Computed values

r2SCAN with HSE06 band edges run on SnLa2S5 (Pbam), Zr at the La position, in the growth regime where the defect forms most readily (remark: further charges may be stable) finished: formation energy with Fermi level in mid gap = 0.81 eV
r2SCAN+rVV10 run on SnAg2TeS2 (Imm2), neutral Ag monovacancy, Ag-rich conditions finished: unrelaxed formation energy = 0.91 eV